DFT results

Within r2SCAN+U, CrVO4 in P21 is found to have a magnitude of e²qQ/h at the V site of 6.34 MHz and a position of the highest-frequency peak in the vanadium NQR spectrum of 1.29 MHz.

Within r2SCAN meta-GGA, NaCu2HgF8 in I422 is found to have a magnitude of e²qQ/h at the Cu site of 99.7 MHz, a position of the highest-frequency peak in the copper NQR spectrum of 49.9 MHz, a principal EFG component V$_{zz}$ at the F site of 14.5 ×10²¹ V/m² and a quadrupole asymmetry parameter for fluorine of 0.41.

Within r2SCAN+rVV10, Tl2ReBr4Cl2 in C2/m is found to have a magnitude of e²qQ/h at the Cl site of 26.0 MHz and a position of the highest-frequency peak in the chlorine NQR spectrum of 13.0 MHz.

Within r2SCAN+rVV10, FeGeAsO in P4/nmm, no. 129 is found to have a magnitude of e²qQ/h at the O site of 2.76 MHz and a position of the highest-frequency peak in the oxygen NQR spectrum of 0.825 MHz.

Within r2SCAN+rVV10, KInSiS$_{4}$ in Cmcm, no. 63 is found to have a magnitude of e²qQ/h at the In site of 118 MHz, a position of the highest-frequency peak in the indium NQR spectrum of 19.6 MHz, a principal EFG component V$_{zz}$ at the Si site of -0.38 ×10²¹ V/m² and a quadrupole asymmetry parameter for silicon of 0.81.

CsMo$_{3}$S$_{3}$ in P6$_{3}$/m, no. 176 was studied in r2SCAN meta-GGA, where its magnitude of e²qQ/h at the Mo site equals 3.61 MHz, its position of the highest-frequency peak in the molybdenum NQR spectrum equals 0.997 MHz, its principal EFG component V$_{zz}$ at the S site equals -2.89 ×10²¹ V/m², its quadrupole asymmetry parameter for sulfur equals 0.11, its magnitude of e²qQ/h at the S site equals 4.85 MHz and its position of the highest-frequency peak in the sulfur NQR spectrum equals 2.43 MHz.

BaInAmO4 in P21/c was studied in r2SCAN meta-GGA, where its magnitude of e²qQ/h at the In site equals 79.8 MHz and its position of the highest-frequency peak in the indium NQR spectrum equals 12.5 MHz.

Within r2SCAN meta-GGA, Nb$_{2}$Ni$_{9}$Ga in P4/mmm, no. 123 is found to have a magnitude of e²qQ/h at the Ga site of 1.05 MHz and a position of the highest-frequency peak in the gallium NQR spectrum of 0.524 MHz.